Simulation summary

Formula  Symmetry  Method  Result
ZrRuGa2  P2_1/m  r2SCAN  interband part of Im ε(ω) at a photon energy of 3 eV 17; interband part of Im ε(ω) at a photon energy of 5 eV 9.9
Y4Ru2Pt  R-3m  r2SCAN  interband part of Im ε(ω) at a photon energy of 3 eV 12; interband part of Im ε(ω) at a photon energy of 5 eV 9.3
NiPd4AlP  P4/mmm  r2SCAN  interband part of Im ε(ω) at a photon energy of 0.5 eV 18; interband part of Im ε(ω) at a photon energy of 0.75 eV 28; interband part of Im ε(ω) at a photon energy of 1 eV 50; interband part of Im ε(ω) at a photon energy of 1.25 eV 86; interband part of Im ε(ω) at a photon energy of 1.5 eV 48; interband part of Im ε(ω) at a photon energy of 2 eV 23
Mg5AgGa4  P4/mmm  r2SCAN  interband part of Im ε(ω) at a photon energy of 0.5 eV 125; interband part of Im ε(ω) at a photon energy of 0.75 eV 71; interband part of Im ε(ω) at a photon energy of 1 eV 27; interband part of Im ε(ω) at a photon energy of 1.25 eV 13; interband part of Im ε(ω) at a photon energy of 1.5 eV 8.7; interband part of Im ε(ω) at a photon energy of 2 eV 7.7